compound & space group & functional & modulus of rigidity [GPa] & Young's modulus E [GPa] & Poisson ratio (ν) & ρ [g/cm³] & bulk modulus under hydrostatic loading [GPa] & elastic anisotropy index Aᵁ \\
\hline
tetragonal La$_{2}$Rh$_{3}$AgAs$_{4}$ & P-4m2 & r²SCAN & 46.0 & 123 & 0.34 & 8.56 & 126 & 0.17 \\
tetragonal SrNiPN & P4/nmm & r²SCAN & 66.8 & 169 & 0.26 & 5.34 & 118 & 0.04 \\
orthorhombic BaSrAuSi$_{3}$ & Fmmm & r²SCAN & 46.9 & 113 & 0.21 & 5.61 & 63.6 & 0.47 \\
tetragonal CuAg$_{4}$Au$_{4}$ & I4/mmm & r²SCAN & 28.8 & 80.4 & 0.40 & 14.1 & 130 & 1.1 \\